Task: estimate the r²SCAN result for Cs3BiV2O8 (P-3m1).
Answer: cesium 5p occupation number per atom 5.9, barycentre of the filled part of the Cs 5p band referenced to the valence band edge E_v -6.41 eV, bismuth 6s occupation number per atom 1.7, barycentre of the filled part of the Bi 6s band referenced to the valence band edge E_v -7.43 eV, bismuth 6p occupation number per atom 1.2 and barycentre of the filled part of the Bi 6p band referenced to the valence band edge E_v -3.71 eV

Q: What does r²SCAN+rVV10 give for Ba2ZnPN (P21/m)?
A: The barium 5p occupation number per atom is 6.0, the barycentre of the filled part of the Ba 5p band referenced to the valence band edge E_v is -12.77 eV, the zinc 3d occupation number per atom is 9.9, the barycentre of the filled part of the Zn 3d band referenced to the valence band edge E_v is -6.81 eV, the phosphorus 3p occupation number per atom is 4.7 and the barycentre of the filled part of the P 3p band referenced to the valence band edge E_v is -1.74 eV.

Task: estimate the r²SCAN result for Y2Pt2Zn (Immm).
Answer: yttrium 4d occupation number per atom 2.1, occupied Y 4d band centre relative to E_F -2.76 eV, platinum 5d occupation number per atom 9.0, occupied Pt 5d band centre relative to E_F -3.80 eV, zinc 3d occupation number per atom 10 and occupied Zn 3d band centre relative to E_F -7.45 eV

Q: What does r²SCAN give for ErPtAs (P63/mmc)?
A: The arsenic 4p occupation number per atom is 3.8 and the occupied As 4p band centre relative to E_F is -4.04 eV.

Task: estimate the r²SCAN result for Li2Pb3PuS6 (C2/m).
Answer: sulfur 3p occupation number per atom 4.7 and barycentre of the filled part of the S 3p band referenced to the valence band edge E_v -2.22 eV

Q: What does r²SCAN give for Zr4GeSi3 (Pm)?
A: The silicon 3p occupation number per atom is 2.9 and the occupied Si 3p band centre relative to E_F is -3.70 eV.

Q: What does r²SCAN give for NASICON-type Na4Zr2Si3O12?
A: The zirconium 4d occupation number per atom is 1.8, the barycentre of the filled part of the Zr 4d band referenced to the valence band edge E_v is -3.39 eV, the silicon 3p occupation number per atom is 0.9, the barycentre of the filled part of the Si 3p band referenced to the valence band edge E_v is -3.80 eV, the oxygen 2p occupation number per atom is 5.1 and the barycentre of the filled part of the O 2p band referenced to the valence band edge E_v is -2.23 eV.

Task: estimate the r²SCAN result for MoIr3Al2 (P4/mmm).
Answer: molybdenum 4d occupation number per atom 5.1, occupied Mo 4d band centre relative to E_F -3.23 eV, iridium 5d occupation number per atom 8.1, occupied Ir 5d band centre relative to E_F -3.84 eV, aluminum 3p occupation number per atom 2.2 and occupied Al 3p band centre relative to E_F -5.36 eV

Task: estimate the r²SCAN+U result for NaFeInF6 (P42nm).
Answer: iron 3d occupation number per atom 6.1, barycentre of the filled part of the Fe 3d band referenced to the valence band edge E_v -3.26 eV, indium 5s occupation number per atom 0.4, barycentre of the filled part of the In 5s band referenced to the valence band edge E_v -7.65 eV, indium 5p occupation number per atom 0.5 and barycentre of the filled part of the In 5p band referenced to the valence band edge E_v -6.00 eV

Task: estimate the r²SCAN result for BaSi2O2N2 (Pbcn).
Answer: barium 5p occupation number per atom 5.9, barycentre of the filled part of the Ba 5p band referenced to the valence band edge E_v -11.26 eV, silicon 3p occupation number per atom 1.1, barycentre of the filled part of the Si 3p band referenced to the valence band edge E_v -4.43 eV, oxygen 2p occupation number per atom 5.3 and barycentre of the filled part of the O 2p band referenced to the valence band edge E_v -2.31 eV

Q: What does r²SCAN give for Ac2AgIn3 (Cm)?
A: The actinium 6d occupation number per atom is 2.2, the occupied Ac 6d band centre relative to E_F is -2.39 eV, the actinium 5f occupation number per atom is 0.3, the occupied Ac 5f band centre relative to E_F is -2.46 eV, the silver 4d occupation number per atom is 9.7 and the occupied Ag 4d band centre relative to E_F is -5.03 eV.

Q: What does r²SCAN give for Zr2Rh6C (Fm-3m)?
A: The zirconium 4d occupation number per atom is 2.8, the occupied Zr 4d band centre relative to E_F is -3.12 eV, the rhodium 4d occupation number per atom is 8.2, the occupied Rh 4d band centre relative to E_F is -2.97 eV, the carbon 2p occupation number per atom is 3.1 and the occupied C 2p band centre relative to E_F is -6.25 eV.